Simulation summary

crystal & symmetry & case & theory & remark & result \\
\hline
In & I4/mmm & - & GGA-PBEsol & - & DOS within ~0.4 eV of E$_F$ 0.425 states/eV per atom \\
T2-Mo$_5$B$_2$Si & - & external pressure of 2.5 GPa & vdW-DF2 & - & DOS within ~0.4 eV of E$_F$ 0.638 states/eV per atom \\
rock-salt ZrN & Fm-3m & - & GGA-PBE & - & DOS within ~0.4 eV of E$_F$ 0.332 states/eV per atom \\
B12 Zr1 & Fm-3m & - & GGA-PBEsol & - & DOS within ~0.4 eV of E$_F$ 0.100 states/eV per atom \\
body-centered cubic Au & - & - & PW91 & doubtful & DOS within ~0.4 eV of E$_F$ 0.280 states/eV per atom \\
A15 Nb$_3$Sn & - & - & GGA-PBE & - & DOS within ~0.4 eV of E$_F$ 1.075 states/eV per atom \\
Si1 Sn2 & I4$_1$/amd & - & GGA-PBEsol & - & DOS within ~0.4 eV of E$_F$ 0.430 states/eV per atom; G$_H$ 36.02 GPa; Hill-averaged Young's modulus 91.43 GPa; C$_{11}$ 122.0 GPa; C$_{12}$ 40.40 GPa; C$_{13}$ 41.76 GPa \\
Mo & Im-3m & - & LDA & - & DOS within ~0.4 eV of E$_F$ 0.631 states/eV per atom \\
Co2 Ni1 Si6 & P-3m1 & Ge$_{\mathrm{Si}}$ center (next to 3 Co, 1 Ni and 6 Si), 16.7% Ge substitution & LDA & - & DOS within ~0.4 eV of E$_F$ 0.241 states/eV per atom \\
C2 Nb1 Ti1 & P4/mmm & 1/1 superlattice & WC & - & DOS within ~0.4 eV of E$_F$ 0.313 states/eV per atom \\
Nb3 W1 & Fm-3m & - & GGA-PBE & - & DOS within ~0.4 eV of E$_F$ 1.052 states/eV per atom; G$_H$ 48.47 GPa; Hill-averaged Young's modulus 134.6 GPa; highest Γ-point phonon frequency of the simulation cell 227.7 1/cm; mixing energy relative to Nb and W in the Im-3m structure -27.02 meV/atom; Hill-averaged Poisson ratio 0.388 \\
Cu1 Mg1 Ni1 Y2 & Cmmm & - & GGA-PBEsol & - & DOS within ~0.4 eV of E$_F$ 0.778 states/eV per atom \\
PbSi5C3Ge3 & Pm & - & r²SCAN & - & DOS within ~0.4 eV of E$_F$ 0.154 states/eV per atom \\
α-SnO & - & N$_{\mathrm{O}}$ center, 25% N substitution & r²SCAN+D3(BJ) & - & DOS within ~0.4 eV of E$_F$ 0.176 states/eV per atom \\
Ge3 Hf1 Ni6 Si3 & P-6m2 & -2.25% (0001) biaxial strain & PW91 & - & DOS within ~0.4 eV of E$_F$ 0.570 states/eV per atom \\
Ru4 Sc1 Ti3 & Im-3m & - & GGA-PBEsol & - & DOS within ~0.4 eV of E$_F$ 0.332 states/eV per atom; G$_H$ 105.3 GPa; Hill-averaged Young's modulus 271.5 GPa; highest Γ-point phonon frequency of the simulation cell 319.0 1/cm; Hill-averaged Poisson ratio 0.289; isotropic aggregate V$_P$ 6.473 km s⁻¹ \\